First-principles data

Compound, Symmetry, Theory, Result
InV5C2, #71, LDA, density of states within about 0.4 eV of the Fermi energy 0.668 states/eV per atom
Ge5AsTe4, #139, r2SCAN+rVV10, plasma energy ħω_p 4.74 eV; rms Fermi velocity ⟨v_F²⟩^(1/2) 7.23 ×10⁵ m/s; product of resistivity and mean free path 17.5 ×10⁻¹⁶ Ω m²; smallest intraband plasma frequency 2.26 eV; largest intraband plasma frequency 5.58 eV; ρλ product along the best axis 12.8 ×10⁻¹⁶ Ω m²